Calculated properties

We ran r²SCAN on Rb4RuO4 in C2/m (remark: the magnetic order is undecided) and found that its net moment per formula unit is 0.00 μB.
We ran r²SCAN on Sc₃Co₈Sn in P3m1, trigonal and found that its net moment per formula unit is 11.26 μB.
We ran r²SCAN on Ru₈Al₃Ge₄Si₃ in P4/nmm, tetragonal and found that its net moment per formula unit is 0.00 μB.
When Bi2GeSe5 in C2/c is calculated with r2SCAN+rVV10, the net moment per formula unit is 0.00 μB.
When KSiBO4 in P31c is calculated with r²SCAN, the net moment per formula unit is 0.00 μB.
We ran r²SCAN on BePd₂S₃ in P4̄m2, tetragonal and found that its net moment per formula unit is 0.00 μB.
When NaCoO₂ in P4/nmm, tetragonal is calculated with HSE (remark: not the ground state), the net moment per formula unit is 4.0 μB.
We ran r²SCAN on Ga₂Si₂O₇ in Fdd2, orthorhombic and found that its net moment per formula unit is 0.00 μB.